Simulation summary

Sr2YGaS5 (space group Cmc21) by r²SCAN => highest thickness-shear piezoelectric coupling K² 1.0 %, maximum effective transverse piezoelectric coefficient e_31,f 0.28 C m⁻², highest piezoelectric harvester figure of merit 0.74 GPa
SrAl2O(BO3)2 (space group R32) by r²SCAN => highest thickness-shear piezoelectric coupling K² 4.6 %, maximum effective transverse piezoelectric coefficient e_31,f 0.52 C m⁻², highest piezoelectric harvester figure of merit 5.2 GPa